Within r²SCAN, LiB11C3 (Ima2) is found to have a net magnetic moment of 0.00 μB per formula unit. Within r2SCAN+rVV10, CuAu3Ga3AlTe8 (P-4) is found to have a total spin moment of 0.00 μB/formula unit. Ta5Sb4 (I4/m) was studied in r²SCAN, where its magnetic moment equals 0.00 μB per formula unit. Within r²SCAN, Ti3CuC2 (P63/mmc) (remark: the magnetic order is undecided) is found to have a net magnetic moment of 0.60 μB/formula unit. Within r2SCAN+rVV10, Te2S (P31) is found to have a net magnetic moment of 0.00 μB per formula unit. CsSc5Hf2Se6S6 (C2/m) was studied in r2SCAN+rVV10, where its total magnetic moment per formula unit equals 0.00 μB. Within HSE06, AuGaTe2 (I-42d) is found to have a magnetic moment of 0.00 μB/formula unit. NiGe3 (R-3m) was studied in r²SCAN, where its magnetic moment per formula unit equals 0.00 μB. AgFe2SnC2O4F12 (C2/m) was studied in r2SCAN+rVV10 (remark: the magnetic order is undecided), where its net magnetic moment equals 9.00 μB per formula unit. BeAlTiO4 (Pnma) was studied in r2SCAN+U (remark: the magnetic order is undecided), where its magnetic moment equals 1.00 μB per formula unit. Co4Cu3Pd (P-6m2) was studied in rSCAN (remark: another spin order may be lower), where its magnetic moment equals 7.48 μB per formula unit. V2MoC3 (P63/mmc) was studied in r²SCAN, where its magnetic moment equals 0.00 μB/formula unit. Within r2SCAN+U+rVV10, MgV2F12 (P-3) is found to have a net magnetisation per formula unit of 0.00 μ_B. Within r2SCAN+U, Ba3CoRu2O9 (P-3m1) is found to have a total magnetic moment of 0.00 μB/formula unit. Within r2SCAN+SOC, MgLa2MoO6 (R-3) (remark: another spin order may be lower) is found to have a magnetic moment of 2.00 μB/formula unit. Within r2SCAN+rVV10, NbSeCl (P21/m) is found to have a net magnetisation per formula unit of 0.00 μ_B.